{"compound": "triclinic ordered Hf0.875Zr0.125O2", "space_group": "P-1", "method": "r2SCAN", "second-order elastic constant C11 [GPa]": 367, "second-order elastic constant C12 [GPa]": 171, "second-order elastic constant C13 [GPa]": 139, "second-order elastic constant C22 [GPa]": 388, "second-order elastic constant C23 [GPa]": 157, "second-order elastic constant C33 [GPa]": 246}
{"compound": "triclinic Fe3(O2)4(PO4)2", "space_group": "P-1", "method": "r²SCAN+U+rVV10", "second-order elastic constant C45 [GPa]": 1.7, "second-order elastic constant C46 [GPa]": 2.8, "second-order elastic constant C56 [GPa]": 0.9}
{"compound": "Ni2SiO4", "space_group": "Pnma", "method": "r²SCAN+U", "second-order elastic constant C44 [GPa]": 86.2, "second-order elastic constant C55 [GPa]": 82.2, "second-order elastic constant C66 [GPa]": 72.8}
{"compound": "HfPt2Cu", "space_group": "I4/mmm", "method": "r2SCAN", "second-order elastic constant C11 [GPa]": 272, "second-order elastic constant C12 [GPa]": 185, "second-order elastic constant C13 [GPa]": 179, "second-order elastic constant C33 [GPa]": 320, "second-order elastic constant C44 [GPa]": 103, "second-order elastic constant C66 [GPa]": 137}
{"compound": "RbCdGeAs2", "space_group": "P-1", "method": "r²SCAN+rVV10", "second-order elastic constant C11 [GPa]": 35.9, "second-order elastic constant C12 [GPa]": 16.2, "second-order elastic constant C13 [GPa]": 17.3, "second-order elastic constant C22 [GPa]": 56.8, "second-order elastic constant C23 [GPa]": 17.3, "second-order elastic constant C33 [GPa]": 81.7}
{"compound": "monoclinic Mg2MnTiN4", "space_group": "P2/m", "method": "r2SCAN", "second-order elastic constant C46 [GPa]": -9.4}
{"compound": "Sb2S3", "space_group": "C2/m", "method": "r²SCAN+rVV10", "second-order elastic constant C11 [GPa]": 27.5, "second-order elastic constant C12 [GPa]": 17.7, "second-order elastic constant C13 [GPa]": 9.6, "second-order elastic constant C22 [GPa]": 99.1, "second-order elastic constant C23 [GPa]": 15.9, "second-order elastic constant C33 [GPa]": 22.5}
{"compound": "monoclinic Y6Sb2AsSe3", "space_group": "C2/m", "method": "r²SCAN+rVV10", "second-order elastic constant C44 [GPa]": 80.5, "second-order elastic constant C55 [GPa]": 38.3, "second-order elastic constant C66 [GPa]": 35.9, "second-order elastic constant C15 [GPa]": 17.5, "second-order elastic constant C25 [GPa]": -10.1, "second-order elastic constant C35 [GPa]": -8.2}